formula; space group; system; theory; remark; result
Fr₄Na₄Te₃Se; I4mm, No. 107; uniaxially strained by +1% along [110]; DFT-HSE06; -; lowest optical phonon at the zone centre (negative if imaginary) 27.05 cm⁻¹
Pr₂Ga; Pnma, No. 62; -; DFT-r2SCAN; -; "shear modulus 17.5 GPa; Young's modulus 47 GPa"
W3PtS6Se2; P3m1; -; r2SCAN+rVV10; -; volume 19.2 Å³ per atom
SrMgH₄; Cmc2₁, No. 36; temp. 300 K; DFT-r2SCAN; -; "cubic forces at classical thermal displacements percent of harmonic 20; four phonon percent of heat carrying phonons scattering 17; tunnelling percent of conductivity 8"
Sr₄RhPt; C2/c, No. 15; -; DFT-r2SCAN; -; "elastic constant (C11) 61.5 GPa; elastic constant (C12) 15.1 GPa; elastic constant (C13) 19.4 GPa; elastic constant (C22) 54.5 GPa; elastic constant (C23) 20.1 GPa; elastic constant (C33) 62.7 GPa"
TaNbCo₂Cu₂; Cm, No. 8; neutral Cu vacancy (next to 1 Co and 5 Cu), 36-atom supercell, referenced to the pure elements; DFT-PBEsol; -; formation energy 1.51 eV
Zr₂TiAuN; P4/mmm, No. 123; -; DFT-r2SCAN; metallic, and in good metals electrons carry most of the heat; "bulk over shear modulus 1.92; longitudinal sound speed 5.74 km/s; transverse sound speed 3.18 km/s; mean sound speed 3.54 km/s; Debye temperature 415 K; minimum lattice thermal conductivity 1.0 W/(m K)"
CuNiO₂; C2/m, No. 12; -; r2SCAN+U and HSE06; -; highest polar longitudinal frequency 624 cm-1
YPd₆Cu; P4/mmm, No. 123; -; DFT-r2SCAN; -; "plasma frequency 4.04 eV; rms Fermi velocity 3.28 ×10⁵ m/s; resistivity times mean free path 12.4 ×10⁻¹⁶ Ω m²; lowest plasma frequency 3.61 eV; highest plasma frequency 4.24 eV; resistivity times mean free path along best axis 11.9 ×10⁻¹⁶ Ω m²"
Rb₃LaCl₆; R3̄, No. 148; -; HSE06+BSE; doubtful; "binding energy of the lowest direct exciton 2.327 eV; energy of the lowest bright exciton 4.257 eV; refractive index at 589 nm with excitons 1.693"
CsYBe₂F₈; R32, No. 155; -; DFT-r2SCAN; -; "hole mass (in the ab plane) 30 m_e; hole mass (along c) 14 m_e"
Zr₃SnN₂; P6₃/mmc, No. 194; -; DFT-r2SCAN; -; "permittivity at 633 nm (ε1) -6.6; permittivity at 633 nm (ε2) 28"
TaVCo2; P4/mmm; -; DFT-r2SCAN; -; "elastic constant (C11) 309 GPa; elastic constant (C12) 148 GPa; elastic constant (C13) 161 GPa; elastic constant (C33) 320 GPa; elastic constant (C44) 107 GPa; elastic constant (C66) 110 GPa"
V₃Pd₆Pt₂; P1̄, No. 2; -; DFT-r2SCAN; -; "mean Bader charge (V) 1.20 e; mean Bader charge (Pd) -0.35 e; mean Bader charge (Pt) -0.74 e"
Mg₂Bi₃As; C2, No. 5; -; PET-OMat-S (machine-learned potential); -; volume 31.8 Å³ per atom
tetrataenite (FeNi); -; (0 0 1) surface, Fe-terminated, with Ni beneath and, on the other side, Ni-terminated, with Fe beneath; DFT-r2SCAN; -; "mean surface energy 2.64 J/m²; mean tensile surface stress averaged over directions 2.1 N/m"
CsSrPSe4; P21/m; -; r2SCAN + SOC; -; "valence spin splitting 0.00 meV; valence spin splitting coefficient α 0.00 eV Å; conduction spin splitting 0.00 meV; conduction spin splitting coefficient α 0.00 eV Å"
Ti₂SnO₆; P3̄1m, No. 162; Ti vacancy, in the growth regime where the defect forms most readily; r2SCAN with HSE06 band edges; further charges may be stable; "formation energy with Fermi level at valence band top (charge +2) 5.07 eV; formation energy with Fermi level at valence band top (charge +1) 5.12 eV; formation energy with Fermi level at valence band top (charge 0) 6.48 eV; formation energy with Fermi level at valence band top (charge -1) 7.90 eV; formation energy with Fermi level at valence band top (charge -2) 9.28 eV; formation energy with Fermi level at valence band top (charge -3) 11.11 eV"
Ti₂ZnN; R3̄m, No. 166; -; DFT-r2SCAN; -; "permittivity at 633 nm (ε1) -0.88; permittivity at 633 nm (ε2) 23"
Nb₂SiS₁₀; P2₁2₁2, No. 18; -; r2SCAN+rVV10; -; "elastic constant (C11) 96.0 GPa; elastic constant (C12) 9.5 GPa; elastic constant (C13) 12.5 GPa; elastic constant (C22) 19.0 GPa; elastic constant (C23) 5.6 GPa; elastic constant (C33) 24.0 GPa"
TiTa₈; I4/mmm, No. 139; -; DFT-r2SCAN; -; sizes of spin moments (with spin-orbit coupling, Ti) 0.55 μB
BiGaO₃; P2₁/c, No. 14; -; DFT-r2SCAN; -; elastic constant (C46) -7.5 GPa
Aurivillius-phase Bi₂W₂O₉; Pbcn, No. 60; Bi-on-W antisite defect; DD-RSH-CAM; -; "transition level above valence band (0/-1) 1.39 eV; transition level below conduction band (0/-1) 2.79 eV"
Al₃₂BiAs₃₁; P4̄3m, No. 215; -; r2SCANh; -; magnetic moment 0.00 μB per atom